Calculated properties

At the Boltzmann transport at a constant relaxation time (r²SCAN's bands fitted to HSE06's, with spin-orbit coupling) level, CuCdAuSiTe₄ (space group I4̄) (temperature: 300, bands: hse06, doping: 19) shows a CRTA Seebeck coefficient α at n_h = 10¹⁹ cm⁻³ and T = 300 K of 210 μV/K, a hole conductivity effective mass at 300 K and a carrier concentration of 10¹⁹ cm⁻³ of 0.40 m_0, a hole Fermi-surface complexity factor (carrier density 10¹⁹ cm⁻³, T = 300 K) of 1.3, a p-type PF_max (300 K, τ = 10 fs) of 4.9 μW/(cm K²), a doping-optimized p-type power factor along the most favorable axis at 300 K for a 10 fs scattering time of 5.0 μW/(cm K²) and a peak σS² along the most favourable axis relative to σS² along the least favourable axis at equal p-type doping (300 K) of 1.1.